r2SCAN predicts that Sc6BTe5 [C2/m] has a nearest-neighbour bond length d(Sc–B) of 2.40 Å and a nearest-neighbour bond length d(Sc–Te) of 2.91 Å.